DFT results

Sc₆Ag₅Ga [Cmmm] was studied in DFT (r2SCAN), where its elastic constant C44 equals 53.1 GPa, its elastic constant C55 equals 53.8 GPa and its elastic constant C66 equals 23.3 GPa.
K₃YPu₂Te₆ [C2/m] was studied in hybrid DFT (HSE06), where its theoretical direct band gap equals 2.17 eV.
Pd₅Zn [P-62m] was studied in DFT-PBEsol, where its softest optical mode frequency at q = 0 (negative if unstable) equals 92.18 cm⁻¹, its e-ph resistivity at 300 K (I ∥ ab) equals 19.38 uOhm cm, its 300 K lattice-scattering resistivity along c equals 35.57 uOhm cm, its λep equals 0.233 and its electron mean free path λ (300 K) equals 7.051 nm.
Zr₂NbIr₂ [Immm] was studied in DFT-PBEsol, where its softest optical mode frequency at q = 0 (negative if unstable) equals 56.11 cm⁻¹.
Mn₄Fe₃Al [Immm] was studied in r²SCAN+DMFT at 600 K with a fixed double counting, paramagnetic, from the conductivity under 0.5 eV, where its ħω_p (DMFT, σ(ω) integrated from 0 to 0.5 eV) equals 4.44 eV.
Within r²SCAN with HSE06's shift, amorphous 44.9La₂O₃–44.9HfO₂–10.1SiO₂ (mol%) (remark: a learned potential made the glass) is found to have a theoretical Eg (Tauc) of 5.267 eV and a refractive index at 633 nm of 2.049.
Ge₂SbO₆ [C2/c] was studied in DFT (r2SCAN), where its reflectivity at 450 nm equals 13 %, its reflectivity at 550 nm equals 10 %, its reflectivity at 633 nm equals 7 % and its reflectivity at 650 nm equals 7 %.
amorphous Mo₄₇N₃₃W₂₀ was studied in DFT (r2SCAN) (remark: a learned potential made the glass), where its harmonic lattice specific heat CV at 500 K equals 0.267 J/g·K and its harmonic lattice specific heat CV at 600 K equals 0.273 J/g·K.